[r2SCAN] Ca₂AlSi₃ (calcium aluminum silicide) [Imm2, No. 44]: unit cell volume (Z = 2) = 251.9 Å³
[r2SCAN+U] Cs2MnPdF6 [Fm-3m]: unit cell volume = 655.6 Å³, number of formula units Z = 4
[HSEsol] chalcopyrite zinc tin phosphide [I-42d, No. 122]: volume of the unit cell = 354.6 Å³, number of formula units Z = 4, volume per atom = 22.16 Å³
[r2SCAN+rVV10] intermetallic SrMg₆Al₂ [R-3m, No. 166]: volume of the conventional unit cell (hexagonal axes) = 691.7 Å³, number of atoms in the cell = 27, volume per atom = 25.62 Å³
[PBEsol] intermetallic WMoRu₃Ir₃ [Amm2, No. 38]: volume of the conventional unit cell (16 atoms) = 224.1 Å³
[HSE06] ZnCd3Sb8 [P1]: unit cell volume = 418.0 Å³, number of atoms in the cell = 12, volume per atom = 34.83 Å³
[PBEsol] HgZnTe₂ (mercury zinc telluride) [P-4m2, No. 115]: unit-cell volume = 124.7 Å³, number of formula units Z = 1
[r2SCAN] TiWGe2Sb2 [P4mm]: unit-cell volume = 110.1 Å³, number of atoms in the cell = 6
[r2SCAN] LaZrNbO₆ (lanthanum zirconium niobium oxide) [P312, No. 149]: conventional cell volume (Z = 1) = 129.7 Å³, volume per atom = 14.41 Å³
[vdW-DF2] selenium dioxide [P4₂/mbc, No. 135]: volume of the conventional unit cell = 396.7 Å³, number of formula units Z = 8
[r2SCAN] LuZn2In [Fm-3m]: volume of the unit cell = 305.3 Å³, number of formula units Z = 4
[PBEsol] Hg₃MgSe₂Te₂ [R3m, No. 160]: cell volume V (hexagonal axes) = 744.7 Å³, number of formula units Z = 3, volume per atom = 31.03 Å³